| compound | space group | method | calculated electronic band gap [eV] |
|---|---|---|---|
| ZnRe2O8 | P-3m1 | HSE06 | 5.6 |
| ZnGeSbAs | Cc | HSE06 | 0.8 |